{"formula": "CaZn2As2", "sg": "P-3m1", "case": "electrons", "xc": "r2SCAN + SOC", "remark": "The undoped crystal's own electrons and holes change the coefficient by 10 μV/K or more up to 10¹⁸ per cm³ at 900 K, and the second set's often at heavier doping and lower temperature too. Those values hang on the gap, and on giving electrons and holes the same relaxation time. r2SCAN usually makes a gap too narrow. HSE06 gives these bands a gap of 1.18 eV", "thermopower at 900 K for a doping level of 1e+18 cm⁻³ [μV K⁻¹]": -532, "thermopower at 900 K for a doping level of 1e+19 cm⁻³ [μV K⁻¹]": -421, "thermopower at 900 K for a doping level of 1e+20 cm⁻³ [μV K⁻¹]": -240, "thermopower at 900 K for a doping level of 1e+21 cm⁻³ [μV K⁻¹]": -96}
{"formula": "Ho7PtI12 (11-20)", "sg": "No. 148", "case": "I termination above I, from the bulk band edges", "xc": "r2SCAN+rVV10", "remark": "4f levels left out", "E_vac − E_VBM [eV]": 3.72}